DFT results

We ran r²SCAN+rVV10 on Mo1 S1 Se1 (space group No. 187) and found that its mn* parallel to the (001) plane is 0.43 m_0.

We ran r2SCAN on Ag1 C4 F2 N4 P1 (space group No. 57) and found that its conduction-band effective mass along c is 6.0 m_0, its electron m* (∥ b) is 14 m_0 and its me* along a is 34 m_0.

We ran r²SCAN+U on Fe1 Ga1 In1 O4 (space group No. 74) and found that its me* along a is 0.27 m_0, its conduction-band effective mass along c is 0.29 m_0 and its electron m* (∥ b) is 0.30 m_0.

We ran r2SCAN on La3 O14 Sb1 Si2 Zn3 (space group No. 150) and found that its mn* parallel to the (001) plane is 0.57 m_0 and its conduction-band effective mass along c is 0.60 m_0.

We ran r²SCAN+rVV10 on Ce2 S6 Sc1 Tl3 (space group No. 12) and found that its electron effective mass along an axis tilted 5 degrees from [101] is 2.2 m_0, its electron m* (∥ b) is 4.4 m_0 and its electron effective mass along an axis tilted 11 degrees from [10−1] is 5.3 m_0.

We ran r²SCAN+rVV10 on Li1 Pa1 Se4 Y1 (space group No. 74) and found that its me* along a is 0.96 m_0, its conduction-band effective mass along c is 1.2 m_0 and its electron m* (∥ b) is 1.5 m_0.

We ran r²SCAN+U on Mo2 O8 Pa1 Sr1 (space group No. 82) and found that its mn* parallel to the (001) plane is 10 m_0 and its conduction-band effective mass along c is 4.7 m_0.

We ran r2SCAN on Ag2 Al1 Ca1 F8 (space group No. 10) and found that its electron m* (∥ b) is 14 m_0 and its electron effective mass along an axis tilted 11 degrees from [101] is 39 m_0.

When Ag1 Fe1 La1 Mg1 O6 (space group No. 7) is calculated with r²SCAN+U, the conduction-band effective mass at 9° from the normal to the (001) plane is 1.2 m_0, the electron m* (∥ b) is 1.9 m_0 and the conduction-band effective mass at 9° from the a axis is 3.4 m_0.

We ran r²SCAN+rVV10 on C12H8O4N2 (space group No. 2) and found that its electron effective mass along an axis tilted 7 degrees from [01−1] is 0.53 m_0, its electron effective mass along an axis tilted 29 degrees from [111] is 1.7 m_0 and its conduction-band effective mass at 6° from the a axis is 5.6 m_0.

We ran r2SCAN on ordered Na0.75Li0.25H (space group No. 65) and found that its me* along a is 0.41 m_0, its electron m* (∥ b) is 0.76 m_0 and its conduction-band effective mass along c is 1.1 m_0.

When I3 Rb1 Zn1 (space group No. 36) is calculated with r²SCAN+rVV10, the me* along a is 0.24 m_0, the electron m* (∥ b) is 0.38 m_0 and the conduction-band effective mass along c is 1.5 m_0.

When Ac1 Cr1 O8 P2 (space group No. 147) is calculated with r²SCAN+U, the mn* parallel to the (001) plane is 14 m_0 and the conduction-band effective mass along c is 8.6 m_0.

When Br6 Mg1 Rb1 Y1 (space group No. 163) is calculated with r²SCAN+rVV10, the mn* parallel to the (001) plane is 2.3 m_0 and the conduction-band effective mass along c is 13 m_0.

We ran r²SCAN+U on FeCrF6 (space group R-3) and found that its mn* parallel to the (001) plane is 5.1 m_0 and its conduction-band effective mass along c is 4.0 m_0.

We ran r2SCAN on Ba3 Be2 O6 Sr1 (space group No. 164) and found that its mn* parallel to the (001) plane is 0.68 m_0 and its conduction-band effective mass along c is 0.33 m_0.

We ran r²SCAN+U on SrV(PO4)2 (space group P-1) and found that its electron effective mass along an axis tilted 3 degrees from [110] is 21 m_0.

We ran r2SCAN on CsRb2Al3F12 (space group R-3m) and found that its mn* parallel to the (001) plane is 0.51 m_0 and its conduction-band effective mass along c is 0.60 m_0.

We ran r2SCAN on monoclinic NiP2 and found that its conduction-band effective mass at 11° from the a axis is 0.086 m_0, its conduction-band effective mass at 11° from the normal to the (001) plane is 0.50 m_0 and its electron m* (∥ b) is 0.75 m_0.

When Se9 Sn2 Sr4 (space group No. 55) is calculated with r²SCAN+rVV10, the conduction-band effective mass along c is 0.37 m_0, the me* along a is 0.52 m_0 and the electron m* (∥ b) is 2.5 m_0.

When Cd1 P2 Si1 (space group No. 122) is calculated with r2SCAN, the mn* parallel to the (001) plane is 0.30 m_0 and the conduction-band effective mass along c is 0.64 m_0.

We ran r²SCAN+U on BaMn(AsO4)2 (space group C2/m) and found that its electron m* (∥ b) is 9.7 m_0 and its effective electron mass m*e (∥ [10−1]) is 11 m_0.

We ran r2SCAN on Ba1 Ir1 O5 (space group No. 2) and found that its conduction-band effective mass at 9° from the a axis is 1.8 m_0, its me* (25° from [001]) is 3.4 m_0 and its electron effective mass at 20° from the normal to the ac plane is 16 m_0.

We ran r2SCAN on Pb4Zn2Si3O11(SO4) (space group P21) and found that its electron m* (∥ b) is 0.85 m_0, its conduction-band effective mass 2° off the bc-plane normal is 1.6 m_0 and its me* (2° from [001]) is 5.2 m_0.